Calculated properties

formula & symmetry & case & method & remark & result \\
\hline
Sn$_3$Sb$_4$ & No. 215 & - & r²SCAN+rVV10 & - & first-neighbor distance r(Sn–Sb) 2.85 Å \\
MgHfNiRh & No. 216 & - & r2SCAN & - & bare intraband plasma frequency ħω_p 5.45 eV; ħω of the lowest plasmon 14.51 eV; fraction of incident sunlight absorbed by an opaque specimen 41 %; luminous transmittance of a 10 nm thick film 39 %; interband ε$_2$ averaged over 800–2500 nm 25 \\
Ag$_7$Al$_3$ & No. 25 & - & r2SCAN & - & plasma frequency 5.93 eV; root-mean-square Fermi velocity 8.96 ×10⁵ m/s; ρ·λ 13.5 ×10⁻¹⁶ Ω m²; minimum unscreened plasma frequency 4.83 eV; largest principal plasma frequency 6.94 eV; ρ$_{0λ}$ along the best axis 10.8 ×10⁻¹⁶ Ω m² \\
LiURuO$_6$ & No. 163 & - & r2SCAN & - & principal EFG component V$_{zz}$ at the Li site -0.05 ×10²¹ V/m²; asymmetry parameter of the electric field gradient at Li 0.00; magnitude of C$_Q$(Li) 0.048 MHz; position of the highest-frequency peak in the lithium NQR spectrum 0.024 MHz; principal EFG component V$_{zz}$ at the Ru site -0.87 ×10²¹ V/m²; asymmetry parameter of the electric field gradient at Ru 0.00 \\
(100) MgCdS$_2$ surface & No. 115 & thickness t = 10.2 Å & HISS & - & surface electron affinity (EA) 3.41 eV \\
SmZnPO & No. 166 & - & r2SCAN & - & bulk modulus K 107 GPa \\
MoP & No. 187 & (11-20) in-plane biaxial strain of -1.5% & PBEsol & - & lowest q = 0 optical phonon frequency ν$_{opt}$ (minus sign if imaginary) 422.8 cm⁻¹ \\
NiAs-type TiAs & - & - & PBEsol+DMFT & - & largest long-lived d-shell local moment in the paramagnetic state 0.200 μB; largest instantaneous d-shell magnetic moment 1.606 μB; quasiparticle mass enhancement 1/Z 1.230 \\
film of perovskite YScO$_3$ (110) on tetragonal TiAl (101) & - & - & r²SCAN+rVV10 & an idealized interface; this method failed its lab check & relaxed-ion inverse interface capacitance 0.3 m²/F; relaxed-ion EOT penalty 0.1 Å \\
TiTaTe$_4$ & No. 12 & - & r²SCAN+rVV10 & - & plasma frequency 3.47 eV; root-mean-square Fermi velocity 4.90 ×10⁵ m/s; ρ·λ 20.9 ×10⁻¹⁶ Ω m²; minimum unscreened plasma frequency 1.45 eV; largest principal plasma frequency 4.22 eV; ρ$_{0λ}$ along the best axis 14.6 ×10⁻¹⁶ Ω m² \\
Nb$_5$VSn$_2$ & No. 115 & - & r2SCAN & - & average Bader charge of Nb 0.30 e; average Bader charge of V 0.52 e; average Bader charge of Sn -1.02 e \\
HgPd4F12 & I4/mmm & - & HSE06 & - & calculated band gap E$_g$ 0.13 eV \\
LaYMg$_6$ & No. 166 & - & r2SCAN & - & rigidity modulus 28.5 GPa; Young's modulus (Y) 69.2 GPa; Poisson ratio (ν) 0.21; ρ$_{calc}$ 3.05 g/cm³; inverse volume compressibility 40.2 GPa; universal anisotropy factor A$_U$ 1.1 \\
Nb$_3$Cr$_2$Mo$_3$ & No. 71 & at the lattice parameters of Nb$_3$W$_2$Mo$_3$ & HSE06 & - & calculated band gap E$_g$ 0.00 eV \\
NbV$_6$Sn$_6$ & No. 191 & - & r2SCAN & - & paramagnetic Curie–Weiss temperature -583 K \\
V$_{1.5}$Cr$_{0.5}$WO$_6$ & No. 136 & random alloy & r²SCAN+U & - & ΔH$_f$ -2.40 eV per atom \\
hexagonal La$_2$O$_3$ & - & N-Si pair (N$_{O}$–Si$_{La}$) & HSE06 & N_O–Si_La(+5) may not be converged; N_O(+4) may not be converged & binding energy of the complex (> 0 is attractive) for N$_{O}^{4+}$ + Si$_{La}^{+}$ ⇌ (N$_{O}$–Si$_{La}$)$^{5+}$ 0.72 eV \\
Cs$_2$CuAuI$_6$ & No. 139 & - & MACE-MPA-0 (machine-learned potential) & - & ΔH$_f$ -0.86 eV per atom \\
Na3Y2AcS6 & C2/m & - & r²SCAN shifted to the HSE06 gap & - & static refractive index n(0) 2.17; electronic part of the relative permittivity (ε$_{el}$) 4.73; index of refraction n for 589 nm light 2.27; long-wavelength Δn 0.099; birefringence (λ = 589 nm) 0.119; Abbe number V$_d$ 16 \\
C$_3$H$_3$O$_3$N$_3$ & No. 15 & - & HSE06 & - & calculated band gap E$_g$ 6.55 eV \\
Cs$_2$In$_2$Bi$_2$S & No. 139 & - & PET-MAD-S 1.6 (machine-learned potential) & - & bulk modulus K 16 GPa \\
Cm6HfO12 & R-3 & - & r2SCAN & - & ⟨ω$_{ph}$⟩ 266 cm⁻¹; Debye temperature from the mean phonon frequency 511 K; maximum phonon gap 145 cm⁻¹; zero-point energy correction 49.5 meV/atom; gravimetric heat capacity at constant volume (298 K) 0.218 J/(g K) \\
film of monoclinic CuAl (11-2) on orthorhombic K$_2$PtS$_2$ (011) & - & - & r²SCAN+rVV10 & - & smallest cross-interface atomic separation 2.28 Å; interface dipole (ID) 2.36 eV \\
LiGaW$_2$O$_8$ & No. 13 & - & r2SCAN & - & bulk-to-shear modulus ratio 1.91; speed of longitudinal sound waves 5.05 km/s; transverse sound velocity 2.80 km/s; average sound velocity 3.12 km/s; Debye temperature (Θ$_D$) 421 K; κ$_{min}$ 1.2 W/m·K \\
Zr3Co2RhGa3 & P-62m & - & r2SCAN & - & reflectivity (450 nm) 54 %; reflectivity (550 nm) 55 %; reflectivity (633 nm) 55 %; reflectivity (650 nm) 54 % \\
Ca$_3$Pd$_4$Zn$_4$ & No. 71 & - & r2SCAN & - & σ$_{abs}$/V for a small spherical nanoparticle in water at λ = 400–700 nm 30 μm²/μm³; σ$_{abs}$/V for a small spherical nanoparticle in water at λ = 700–1350 nm 4.8 μm²/μm³ \\
Mo (110)–1L MoSSe (S side down) interface & - & - & r²SCAN+rVV10 & - & ideal work of separation (unrelaxed) 1.992 J m⁻²; interlayer distance 2.21 Å; WF of the contact 4.675 eV; sheet-induced vacuum level shift -0.425 eV \\
Fe$_3$Ga & No. 223 & - & r2SCAN & - & magnetization M 1.90 μ_B/atom \\
ZrPt$_6$Cu & No. 123 & - & PBEsol & - & cell volume per atom 15.1 Å3/atom \\
AgTaO3 & R-3c & O vacancy, in equilibrium with the phases into which the crystal would decompose & r²SCAN with HSE06 band edges & further charges may be stable & formation energy (E$_F$ = E$_g$/2) 2.40 eV \\
CaNiIrGe$_2$ & No. 119 & 193Ir Mössbauer spectrum & r2SCAN & - & iridium isomer shift referenced to metallic iridium -0.10 mm/s \\
Ti$_4$RhN$_2$ & No. 63 & - & r2SCAN & - & bare intraband plasma frequency ħω_p 3.16 eV; minimum Drude plasma frequency over polarization directions 2.03 eV; ħω of the lowest plasmon 11.74 eV; Q$_{LSP}$ (−ε′/ε″) at 633 nm 0.17; fraction of incident sunlight absorbed by an opaque specimen 42 %; luminous transmittance of a 10 nm thick film 26 % \\